Computed values

Formula  Symmetry  Functional  Result
In<sub>2</sub>TiSe<sub>5</sub>  P-1  a learned potential, harmonic, on a structure that the potential relaxed and DFT didn't  edge ratio ν<sub>high</sub>/ν<sub>low</sub> of the lowest-lying vibrational band gap predicted by an ML potential (1 for a gapless spectrum) 1; ZPE (MLIP) 26.0 meV per atom; MLIP vibrational entropy S<sub>vib</sub> at 298 K 316.0 J/(mol K)
Fe5Al4Si  P4/mmm  PBEsol+DMFT  γ<sub>el</sub> 45.91 mJ/(mol K²)